At the r²SCAN level, LiMgSc6Zr4N12 (Fmm2) shows an enthalpy of formation of -1.9 eV atom⁻¹.

At the r²SCAN+rVV10 level, a R-3 barium hexafluorostannate (01-12)/Fm-3m calcium oxide (100) stack, coincidence cell 2 shows an ideal work of separation of 0.402 J/m^2, a shortest distance across the interface of 2.24 angstrom and a potential step due to the interface dipole of 0.995 eV.

At the r²SCAN with HSE06 band edges level, the point defect Eu(Li) in Li2MgBr4 (Cmmm) shows an ε(2+/+) − E_v of 1.18 eV, an E_c − ε(2+/+) of 4.63 eV, an ε(+/0) − E_v of 5.28 eV, an E_c − ε(+/0) of 0.53 eV, an ε(0/-) − E_v of 5.43 eV and an E_c − ε(0/-) of 0.38 eV.

According to r²SCAN, Ca2Ni3Rh (R-3m) has a net spin moment of 0.1 Bohr magnetons per atom.

According to r²SCAN, Nb2Ir2GaSb (I-42d) has a strongest IR peak position of 203 cm-1, a maximum IR mode intensity of 1626 km/mol, a ΣI_IR of 2672 km/mol and a highest polar longitudinal optical phonon frequency of 263 cm-1.

At the r²SCAN level, MgGa2TeO6 (C2/c) shows an average Bader volume of Mg of 4.8 Å3, an average Bader volume of Ga of 8.6 Å3, an average Bader volume of Te of 14.7 Å3 and an average Bader volume of O of 13.8 Å3.

At the r²SCAN level, Nb2Cr3Ga (R-3m) shows a shear modulus G of 96.2 GPa, an elastic modulus (E) of 252 GPa, a Poisson's ratio ν of 0.31, a mass per unit volume of 8.13 g/cm^3, a B of 221 GPa and a universal elastic anisotropy index of 0.25.

According to r²SCAN, Sr2Zn(OH)6 (strontium hexahydroxozincate) (P2_1/c) has a main component V_zz of the EFG tensor at Sr of -2.74 ×10²¹ V/m², a η_Q(Sr) of 0.77, a magnitude of the Sr quadrupole coupling constant of 20.2 MHz, a frequency of the uppermost Sr NQR line of 3.20 MHz, a main component V_zz of the EFG tensor at Zn of 8.25 ×10²¹ V/m² and a η_Q(Zn) of 0.36.

At the GGA-PBEsol level, CaAl2As2 (R-3m) shows a lowest q = 0 optical phonon frequency ν_opt (minus sign if imaginary) of 87.89 cm-1.

According to r²SCAN, La2Ni2Au (Cmmm) has a C44 of 17.3 GPa, a C55 of 19.5 GPa and a C66 of 16.8 GPa.

According to GGA-PBEsol, Ba2La2O2S3 (C2/m) (constrained to the Sr2La2O2S3 lattice) has a static k value of 13.

According to r²SCAN+rVV10, Cs2Ce2HfS6 (C2/m) has a theoretical minimum direct band gap of 0.60 eV.

According to r²SCAN, Zr8C4O3 (C2/m) has a R at λ = 450 nm of 40 %, a R at λ = 550 nm of 58 %, a R at λ = 633 nm of 61 % and a R at λ = 650 nm of 61 %.

At the r²SCAN+U level, columbite-(Mn) (manganese niobate) shows a √⟨u²⟩ per Cartesian component for Mn at 298 K of 0.079 angstrom, a √⟨u²⟩ per Cartesian component for Nb at 298 K of 0.063 angstrom and a √⟨u²⟩ per Cartesian component for O at 298 K of 0.080 angstrom.

At the r²SCAN+U level, BaMgNiF6 (P-31c) shows a net spin moment of 0.2 Bohr magnetons per atom.

At the rVV10 level, Hf3Se5Te (P3m1) shows a lowest q = 0 optical phonon frequency ν_opt (minus sign if imaginary) of 17.68 cm-1.

At the r²SCAN level, KP4N7 (Pnma) shows an electron Fröhlich coupling constant of 1.83, a polaron binding energy E_pol (electron) of 162 meV, an electron-polaron mass m_pol of 1.2 m_0, a Fröhlich α (holes) of 3.27 and a polaronic binding energy of a hole of 295 meV.

At the r²SCAN+U level, BaFeOsO6 (P312) shows an absolute local spin moment on Fe including SOC of 3.94 μ_B and an absolute local spin moment on Os including SOC of 0.37 μ_B.

At the r²SCAN+U level, Ni3OF5 (Pmn2_1) shows a paramagnetic Curie temperature θ_p of 107 K.

At the HSE06 level, the point defect Ti(i) in BaTi5O11 (barium pentatitanate) (P2_1/c) shows an ε(4+/3+) − E_v of 3.25 eV, an E_c − ε(4+/3+) of 1.11 eV, an ε(+/0) − E_v of 4.17 eV and an E_c − ε(+/0) of 0.19 eV.

At the r²SCAN level, CaScIn2 (Fm-3m) shows a mean Bader effective charge Q_B of Ca of 1.28 e, a mean Bader effective charge Q_B of Sc of 1.36 e and a mean Bader effective charge Q_B of In of -1.32 e.

According to r²SCAN, Co4V2Si3Ge (Amm2) has a unit-cell parameter a of 5.145 angstrom, a unit-cell parameter b of 5.138 angstrom, a length of lattice vector c of 9.729 angstrom, a mass per unit volume of 6.386 g/cm^3 and a mean nearest-neighbour distance of 2.313 angstrom.

At the r²SCAN+U+rVV10 level, CsNiRuBr6 (P312) shows a main component V_zz of the EFG tensor at Cs of -7.92 ×10²¹ V/m², a η_Q(Cs) of 0.02, a magnitude of the Cs quadrupole coupling constant of 0.657 MHz, a frequency of the uppermost Cs NQR line of 0.141 MHz, a main component V_zz of the EFG tensor at Ni of 0.88 ×10²¹ V/m² and a η_Q(Ni) of 0.10.

At the r²SCAN level, FrAuTl2 (Cmcm) shows a density of states at the Fermi level of 0.67 per eV per atom.